SevenNet-0 (machine-learned potential) predicts that Ni3Sn-type AlLa₃ (No. 194) has a unit cell volume of 246.8 Å³ and a number of formula units Z of 2.
SevenNet-l3i5 (machine-learned potential) gives CuS (No. 216) a unit cell volume (Z = 4) of 140.4 Å³.
HSEsol gives AgBiSnSe3 (P3m1) a unit cell volume (6 atoms) of 149.4 Å³ and a volume per atom of 24.90 Å³.
PET-OMAD-S+D3(BJ) (machine-learned potential) predicts that Al₂TeSe (No. 186) has a unit cell volume of 208.8 Å³, a number of atoms in the cell of 8 and a volume per atom of 26.11 Å³.